Computed values

formula, space group, theory, result
tetragonal BeMg₂S₂Se, I4mm, PET-OMat-S+D3(BJ) (machine-learned potential), unit cell volume (Z = 2) 198.5 Å³
Sc4CoNi2Au, R-3m, r2SCAN, unit cell volume (hexagonal axes) 401.0 Å³; number of formula units Z 3
tetragonal Hf₃Si₅C₈, P-4, LDA, unit cell volume (Z = 1) 192.1 Å³
monoclinic Mn₂CoLi₃O₆, C2, r2SCAN+U, unit cell volume 213.4 Å³; number of formula units Z 2
tetragonal VInO₄, I4₁/a, PBEsol, unit cell volume (24 atoms) 261.6 Å³
tetragonal PdPtNb₂, I4/mmm, LDA, unit cell volume 124.1 Å³; number of atoms in the cell 8
o-P₂O₅, -, r2SCAN, unit cell volume 708.4 Å³; number of formula units Z 8
orthorhombic SiSn, Fmmm, SevenNet-0 (machine-learned potential), unit cell volume (16 atoms) 468.3 Å³; volume per atom 29.27 Å³